First-principles data

compound, space group, case, method, result, observed
ZnMnCr2F8, C2/m, at 300 K, r2SCAN+U, lattice thermal conductivity 4.3 W/(m K); isotopically pure lattice thermal conductivity 4.3 W/(m K); lattice thermal conductivity in 100 nm grains 3.7 W/(m K); lattice thermal diffusivity 1.5 mm²/s; isochoric heat capacity 2.84 MJ/(m³ K); heat capacity weighted anharmonic linewidth percent of frequency 3.9, -
hexagonal yttrium(III) oxide, #164, at 300 K, DFT (r2SCAN), lattice thermal conductivity 5.9 W/(m K); isotopically pure lattice thermal conductivity 5.9 W/(m K); lattice thermal conductivity in 100 nm grains 4.5 W/(m K); lattice thermal diffusivity 2.4 mm²/s; isochoric heat capacity 2.48 MJ/(m³ K); heat capacity weighted anharmonic linewidth percent of frequency 3.4, "Y2O3 (cubic, Ia-3): thermal conductivity 13.5 W/(m K) (single crystal, 300 K)"
NaAsS2, #14, at 300 K, DFT (r2SCAN), lattice thermal conductivity 2.0 W/(m K); isotopically pure lattice thermal conductivity 2.0 W/(m K); lattice thermal conductivity in 100 nm grains 1.6 W/(m K); lattice thermal diffusivity 1.2 mm²/s; isochoric heat capacity 1.61 MJ/(m³ K); heat capacity weighted anharmonic linewidth percent of frequency 3.2, -
BaPdO3, P63cm, at 600 K, DFT (r2SCAN), lattice thermal conductivity (a) 1.3 W/(m K); lattice thermal conductivity (b) 1.3 W/(m K); lattice thermal conductivity (c) 13 W/(m K), -